Simulation summary

compound & space group & functional & result \\
\hline
BaCr(PO4)2 & C2/m, No. 12 & r²SCAN+U & magnetisation 0.15 T \\
La7AgMn8O24 & Pm-3m & r²SCAN+U & magnetisation 0.75 T; spin polarisation at Fermi level 100 % \\
Cs3MnBr5 & I4/mcm, No. 140 & r²SCAN+U+rVV10 & magnetisation 0.17 T \\
Gd2CoSi2 & C2/m, No. 12 & r²SCAN & magnetisation 1.68 T; spin polarisation at Fermi level 22 % \\
CsAmI3 & Cmcm, No. 63 & r²SCAN+rVV10 & magnetisation 0.36 T \\
Ni2PdCu & P4/mmm, No. 123 & r²SCAN & magnetisation 0.39 T; spin polarisation at Fermi level -60 % \\
Na3Cr3VSe8 & R-3m, No. 166 & r²SCAN & magnetisation 0.36 T; spin polarisation at Fermi level 97 % \\
Co6Pt12Cu & R-3, No. 148 & r²SCAN & magnetisation 0.72 T; spin polarisation at Fermi level -32 % \\
VCrMnSi & F-43m, No. 216 & r²SCAN & magnetisation 0.50 T; spin polarisation at Fermi level -100 % \\
Fe3Pd3Pt2 & Cmmm, No. 65 & r²SCAN & magnetisation 1.22 T; spin polarisation at Fermi level -45 % \\
Rb6V3Br14 & P3, No. 143 & r²SCAN+U+rVV10 & magnetisation 0.10 T \\
quadruple perovskite BiMn7O12 & Cm, No. 8 & r²SCAN+U & magnetisation 1.55 T; spin polarisation at Fermi level 100 % \\